When ordered Sr0.5Ca0.5PdSn2 (space group Amm2, no. 38) is calculated with r²SCAN, the unscreened free-carrier plasma energy ħω_p is 4.58 eV, the unscreened plasma energy (minimum over polarisation directions) is 4.52 eV, the lowest plasmon energy ħω_pl is 12.60 eV, the solar absorptance αs (opaque) is 45 %, the visible light transmittance of a 10 nm film is 28 % and the width of the hyperbolic region is 0.00 eV.

When LaScAl4 (space group R-3m, no. 166) is calculated with r²SCAN, the mean ε2 over 800–2500 nm (interband only, no Drude term) is 45.

When LaMn6As4 (space group P-6m2, no. 187) is calculated with r²SCAN, the shear modulus G is 47.7 GPa, the elastic modulus (E) is 117 GPa, the Poisson's ratio is 0.23, the crystallographic density Dx is 6.62 g cm⁻³, the K is 71.9 GPa and the universal anisotropy is 0.09.

When Na3SiO3(OH)·H2O (space group P21/c, no. 14) is calculated with r²SCAN, the stiffness coefficient c44 is 25.6 GPa, the stiffness coefficient c55 is 24.6 GPa, the stiffness coefficient c66 is 37.3 GPa, the stiffness coefficient c15 is 4.7 GPa, the stiffness coefficient c25 is 1.8 GPa and the stiffness coefficient c35 is -3.7 GPa.

When Sr2AuGaP (space group P21/m, no. 11) is calculated with r2SCAN+rVV10, the Drude plasma energy ħΩ_p is 2.63 eV, the square root of the mean-square Fermi velocity is 4.56 ×10⁵ m/s, the ρλ is 37.1 ×10⁻¹⁶ Ω m², the minimum plasma energy ħω_p is 1.26 eV, the maximum plasma frequency is 3.99 eV and the ρλ product along the best axis is 19.6 ×10⁻¹⁶ Ω m².

We ran HSE on a neutral C vacancy defect (v_C) (next to 2 Hf, 1 Nb and 3 Ta) in HfTa4Nb2C7 (space group C2/m, no. 12) (pure-element reservoirs, 28-atom supercell) (remark: doubtful: it includes the strain energy of another functional's geometry) and found that its formation energy E_f is 0.84 eV.

We ran Stillinger-Weber (force field) on CdHg2ZnTe4 (space group P-4m2) (+2% biaxial strain in the (110) plane) and found that its lowest zone-centre optic mode frequency (negative when imaginary) is 35.90 cm-1.

When ZnGeO3 (zinc metagermanate) (space group Amm2, no. 38) is calculated with r²SCAN, the electron DOS effective mass is 0.34 m_0, the electron effective density of states (Nc) at 300 K is 4.9e+18 cm^-3, the energy of the next conduction band above the lowest one is 3.08 eV, the valence-band hole effective mass is 1.8 m_0, the DOS effective mass m*_DOS (holes) is 5.4 m_0 and the 300 K effective density of valence-band states NV is 3.1e+20 cm^-3.

When Ti3Pt (space group Pm-3n, no. 223) is calculated with HISS, the calculated E_gap is 0.00 eV. Experimentally, Ti3Pt (Pm-3n) has a band gap of 0 eV (A15, a metal, no gap).

When Zr2Fe3Al (space group P63/mmc, no. 194) is calculated with r2SCAN+DMFT at 600 K with a fixed double counting, the minimum of the magnetic-ion character at the VBM and at the CBM (DMFT, 0 if gapless or if the gap is set by a wide band) is 0.00 % and the mean long-time local moment on iron in dynamical mean-field theory is 0.99 Bohr magnetons.

We ran GGA-PBEsol on the (100) surface of Cs2AgAuCl2Br4 (space group I4/mmm) (3.8 Å film) and found that its surface ionization energy is 6.03 eV.

We ran r2SCAN with HSE06 band edges on a N substitutional on O (N_O) in BaSr2MgSi2O8 (space group P-3m1, no. 164) (Wyckoff position 6i (0.18, 0.82, 0.68)) and found that its emission bandwidth at 300 K for electron capture by a center of charge 0 is 0.77 eV.

When MgZn3Se4 (space group Amm2) is calculated with HSE (remark: doubtful: it includes the strain energy of another functional's geometry), the alloy formation enthalpy from the P42/mnm parent compounds MgSe and ZnSe is 9.097 meV/atom.

When ordered BiTe0.5Se2.5 (space group Pm, no. 6) is calculated with r2SCAN+rVV10, the E_form is -0.16 eV atom⁻¹.

When rambergite (manganese sulfide) is calculated with r²SCAN, the bulk modulus K is 60 GPa. Measurements on MnS (Fm-3m) find a bulk modulus of 72 GPa.

We ran r²SCAN on K3CeTa2O9 (space group P-3m1, no. 164) and found that its Ta-site Vzz is 3.06 ×10²¹ V/m², its EFG asymmetry parameter η at the Ta site is 0.00, its magnitude of the Ta quadrupole coupling constant is 234 MHz and its highest pure quadrupole resonance frequency of tantalum is 50.2 MHz.

We ran r²SCAN on ordered Sc0.125Al0.875N (space group Cm, no. 8) and found that its calculated E_gap is 4.65 eV.

When PrOI (praseodymium oxyiodide) (space group P4/nmm, no. 129) (at T = 300 K) is calculated with r2SCAN+rVV10, the median speed of heat-carrying phonons along the highest-κ direction is 1.7 km s⁻¹ and the median lifetime of heat-carrying phonons along the direction of highest thermal conductivity is 14 ps.

When AgPtF6 (space group P-1, no. 2) (at T = 300 K) is calculated with r²SCAN, the median group velocity of heat-carrying phonons along the direction of lowest thermal conductivity is 1.3 km s⁻¹ and the median relaxation time τ of the heat carriers in the most thermally resistive direction is 4.6 ps.

When holes in Y3AlC (space group Pm-3m) is calculated with r2SCAN + SOC (remark: The undoped crystal's own electrons and holes change the coefficient by 10 μV/K or more up to 10²⁰ per cm³ at 300 K, up to 10²¹ at 600 K and up to 10²¹ at 900 K, and the second set's often at heavier doping and lower temperature too. Those values, of which some even have their sign reversed, hang on the overlap, and on giving electrons and holes the same relaxation time. r2SCAN can close a real gap. HSE06 gives these bands no gap), the Seebeck coefficient (1e+18 cm⁻³ doping, 300 K) is -34 μV K⁻¹, the Seebeck coefficient (1e+19 cm⁻³ doping, 300 K) is -32 μV K⁻¹, the Seebeck coefficient (1e+20 cm⁻³ doping, 300 K) is -7 μV K⁻¹ and the Seebeck coefficient (1e+21 cm⁻³ doping, 300 K) is 50 μV K⁻¹.

We ran r2SCAN+rVV10 with HSE06 band edges on a KF (100)/Bi2TeO6 (010) junction and found that its valence band discontinuity ΔEv (positive if higher in KF) is -2.42 eV and its conduction band discontinuity ΔEc (positive if higher in KF) is 3.02 eV.

We ran r2SCAN+rVV10 on amorphous SiOxNy (O:N = 50:50) (remark: a learned potential made the glass) and found that its glass-limit thermal conductivity at 300 K from Cahill's formula is 1.4 W m⁻¹ K⁻¹, its Cahill minimum lattice thermal conductivity κ_min at high temperature is 1.9 W m⁻¹ K⁻¹, its longitudinal speed of sound is 8.38 km s⁻¹ and its transverse speed of sound is 4.89 km s⁻¹.

We ran r²SCAN on Fe2PtPd (space group P4/mmm, no. 123) (biaxially strained by +2.4% in the (001) plane, cell otherwise fixed) and found that its mean distance to the closest neighbouring atom is 2.709 Å, its shortest Fe–X distance (X in the first shell) is 2.709 Å and its maximum first-shell bond length around iron is 2.792 Å.

When IrAgZn2 (space group P4/mmm, no. 123) is calculated with r²SCAN, the DOS at EF is 0.25 per eV per atom.

When MgSc3O (space group Pmmm, no. 47) is calculated with HSE, the mean density of states in a window of roughly ±0.2 eV centred on EF is 0.477 states/eV per atom, the Hill shear modulus is 49.91 GPa, the Hill Young's modulus EH is 123.4 GPa, the Poisson's ratio from the Hill-averaged bulk and shear moduli is 0.236, the longitudinal acoustic velocity (polycrystalline average) is 6.794 km s⁻¹ and the polycrystalline transverse sound velocity is 3.991 km s⁻¹.

When PtAuAl (space group Cmme) (2 + 2 superlattice) is calculated with PET-OMat-S (machine-learned potential), the Hill shear modulus is 27.99 GPa, the Hill Young's modulus EH is 79.06 GPa, the Poisson's ratio from the Hill-averaged bulk and shear moduli is 0.412, the longitudinal acoustic velocity (polycrystalline average) is 3.583 km s⁻¹, the polycrystalline transverse sound velocity is 1.384 km s⁻¹ and the θD from the mean sound velocity is 185.9 K.

We ran r²SCAN on BaAu2Ga (space group Pnma, no. 62) and found that its volume per atom is 24.4 Å³/atom.

We ran r2SCAN+rVV10 on C6H7N5O4S (space group P-1) and found that its electron occupation of the 2p subshell per carbon atom is 2.7, its centre of gravity of the occupied C 2p states with respect to the top of the valence band is -4.67 eV, its electron occupation of the 1s subshell per hydrogen atom is 0.6, its centre of gravity of the occupied H 1s states with respect to the top of the valence band is -6.26 eV, its electron occupation of the 2p subshell per oxygen atom is 4.9 and its centre of gravity of the occupied O 2p states with respect to the top of the valence band is -2.66 eV.

We ran r²SCAN on the (001) surface of BiF3 (bismuth trifluoride) (space group Pnma, no. 62) (outermost layer F (out of 3 F), subsurface 2 F (out of 3 F) and Bi) and found that its perpendicular relaxation of the outermost fluorine atoms away from the slab's central plane is 0.08 Å.

We ran r2SCAN+rVV10 on KBa2NpS5 (space group Immm) and found that its effective mass of electrons along the crystallographic a axis is 1.1 m_0 and its electron effective mass me* along the c direction is 34 m_0.

We ran HSE on Sr3MoO6 (space group C2/m, no. 12) and found that its volume per atom is 14.8 Å³/atom.

We ran r2SCAN with HSE06 band edges on a F substitutional on O (F_O) in gamma-Ba4Ta2O9 (space group P63/m, no. 176) (6h site at (0.47, 0.05, 0.25)) and found that its number of singly occupied orbitals in the +1 charge state is 0.00, its number of singly occupied orbitals in the 0 charge state is 1 and its number of singly occupied orbitals in the -1 charge state is 0.00.